Ni3Tl2SeS (space group R3m) was studied in r²SCAN, where its bulk modulus B equals 63 GPa.

Within r²SCAN, Sn2In2SrBa (space group P63/mmc) is found to have a bulk modulus B of 37 GPa.

Within GAM, ordered MgSe0.75S0.25 (space group P-43m) is found to have a bulk modulus B of 44 GPa.

Ir7Y4Ge6 (space group Im-3m) was studied in r²SCAN, where its bulk modulus B equals 171 GPa.